Simulation summary

Task: estimate the r²SCAN result for Hf3GeO8 (P-43m).
Answer: largest component of the Pockels tensor 1.74 pm/V, maximum electro-optic figure of merit n³r 17.1 pm/V, maximum electro-optic figure of merit n³r/ε (ε along the field) 0.87 pm/V and n 2.14

Task: estimate the r²SCAN result for half-Heusler NbRhSn.
Answer: largest component of the Pockels tensor 2.81 pm/V, maximum electro-optic figure of merit n³r 283 pm/V, maximum electro-optic figure of merit n³r/ε (ε along the field) 9.00 pm/V and n 4.656

Q: What does r²SCAN give for Ba2Ag2TeSeF2 (P4mm, #99)?
A: The largest component of the Pockels tensor is 1.29 pm/V, the maximum electro-optic figure of merit n³r is 18.1 pm/V and the maximum electro-optic figure of merit n³r/ε (ε along the field) is 1.36 pm/V.

Task: estimate the r²SCAN result for La2Mo3O12 (P-421m, #113).
Answer: largest component of the Pockels tensor 3.86 pm/V, maximum electro-optic figure of merit n³r 21.8 pm/V and maximum electro-optic figure of merit n³r/ε (ε along the field) 2.41 pm/V

Q: What does r²SCAN give for KCd(NO2)3 (R3, #146)?
A: The largest component of the Pockels tensor is 3.37 pm/V, the maximum electro-optic figure of merit n³r is 15.1 pm/V and the maximum electro-optic figure of merit n³r/ε (ε along the field) is 2.08 pm/V.

Q: What does r²SCAN give for Sr2Al2GeO7 (P21, #4)?
A: The largest component of the Pockels tensor is 0.60 pm/V, the maximum electro-optic figure of merit n³r is 2.96 pm/V and the maximum electro-optic figure of merit n³r/ε (ε along the field) is 0.38 pm/V.

Q: What does r²SCAN give for MoO3 (Pna21, #33)?
A: The largest component of the Pockels tensor is 32.1 pm/V, the maximum electro-optic figure of merit n³r is 547 pm/V and the maximum electro-optic figure of merit n³r/ε (ε along the field) is 8.17 pm/V.